Within r2SCAN+rVV10, GdTh2As2Te (space group P63/mmc) is found to have a unit-cell volume (Z = 2) of 334.2 Å³. Within DFT-HSE06, V5Ga (space group P2/m) is found to have a unit-cell volume of 79.73 Å³ and a number of formula units Z of 1. Within r2SCAN+rVV10, antimony chloride oxide (SbOCl) (space group P4/nmm) is found to have a unit-cell volume (Z = 2) of 106.1 Å³. PbAcO2Cl (space group Cmcm) was studied in DFT-r2SCAN, where its unit-cell volume equals 424.6 Å³, its number of atoms in the cell equals 20 and its volume per atom equals 21.23 Å³. RbHf6O2(CN2)3F15 (space group P-6m2) was studied in r2SCANh, where its unit-cell volume (33 atoms) equals 525.0 Å³. Hg3Bi2S2Cl8 (space group C2/m) was studied in r2SCAN+rVV10, where its unit-cell volume equals 794.9 Å³ and its number of atoms in the cell equals 30. gold(III) phosphate (AuPO4) (space group I-4) was studied in DFT-r2SCAN, where its unit-cell volume (12 atoms) equals 149.4 Å³. Within r2SCAN+D3(BJ), HfTiSe4 (space group Cm) is found to have a unit-cell volume (48 atoms) of 1132 Å³. Within r2SCAN+U, Ba4YMn3O12 (space group R-3m) is found to have a unit-cell volume (hexagonal axes, 60 atoms) of 833.4 Å³. Within DFT-PBEsol, CuTiO2 (space group R-3m) is found to have a unit-cell volume (hexagonal axes, Z = 3) of 131.4 Å³. HfZrTi2O8 (space group I-4) was studied in DFT-PBE, where its unit-cell volume equals 261.9 Å³ and its number of atoms in the cell equals 24. KBa4Bi3O (space group I4/mcm) was studied in r2SCAN+rVV10, where its unit-cell volume (36 atoms) equals 1349 Å³.